{"formula": "CoFeVO5", "sg": "C2/c", "case": "transition: Néel", "xc": "r2SCAN+U fit to orders", "mean-field Néel temperature by the fit to orders [K]": 446, "Curie-Weiss temperature by the fit to orders [K]": -343, "magnon bandwidth by the fit to orders [meV]": 59, "magnon speed by the fit to orders [km/s]": 18.0}
{"formula": "NaTl-type LiZn", "xc": "GGA-PBEsol", "resistivity at 300 K of a square wire 8 nm wide [μΩ cm]": 17.2, "product of density and phonon-limited resistivity at 300 K [μΩ cm g/cm³]": 30.8}
{"formula": "Zn₃SbBr₃", "sg": "Pm, monoclinic", "xc": "r2SCAN+rVV10", "calculated band gap [eV]": 1.06}
{"formula": "K₂PdTeO₅", "sg": "P2₁/m, monoclinic", "xc": "r²SCAN", "shear modulus [GPa]": 37, "Young's modulus [GPa]": 97}
{"formula": "Ba₂Mn₂Sb₂O", "sg": "P6₃/mmc, hexagonal", "xc": "r2SCAN+rVV10, averaged at 300 K", "mean hole mass [mₑ]": 0.92}
{"formula": "MgPdSe", "sg": "F4̄3m, cubic", "xc": "r2SCAN+rVV10", "density [g/cm³]": 6.16, "cohesive energy [eV/atom]": 3.70, "states at Fermi level [per eV per atom]": 0.092}
{"formula": "hcp titanium", "observed": "bulk modulus = 105.1 GPa (isothermal)", "xc": "PET-OMAD-S (machine-learned potential)", "bulk modulus [GPa]": 109}
{"formula": "Se", "sg": "R-3m", "observed": "Se (P3121): cohesive energy = 237 kJ/mol, or 2.46 eV per atom (0 K); Se (grey, P3121): density = 4.8 g/cm³ (298 K)", "xc": "GGA-PBE", "density [g/cm³]": 5.07, "energy above competing phases [meV/atom]": 211, "cohesive energy [eV/atom]": 2.42, "states at Fermi level [per eV per atom]": 0.35}
{"formula": "ZrTaTe₆", "sg": "P1̄, triclinic", "xc": "r2SCAN+rVV10", "net magnetic moment [μB per atom]": 0.00}
{"formula": "HgPdF₆", "sg": "R3̄, rhombohedral", "xc": "r²SCAN", "density [g/cm³]": 6.30, "energy above competing phases [meV/atom]": -44, "cohesive energy [eV/atom]": 2.77}
{"formula": "BHS", "sg": "Cc, monoclinic", "xc": "r²SCAN", "net magnetic moment [μB per atom]": 0.00}
{"formula": "zinc telluride", "case": "pressurized to 1 GPa", "observed": "ZnTe (cubic, F-43m) at ambient pressure: electron mass = 0.122 m_e", "xc": "GGA-PBEsol", "mean electron effective mass [electron masses]": 0.09}